Computed values

Calculations on Al2GaN3 (P-3m1) with PBEsol on HSE06 bands + spin-orbit coupling yield a μh in the basal plane at 300 K of 33.30 cm²/(V s), an out-of-plane (c-axis) hole mobility at 300 K of 30.96 cm²/(V s), a μp (∥ stress, 300 K) of 33.30 cm²/(V s) and an average μh normal to the stress axis at 300 K of 32.13 cm²/(V s).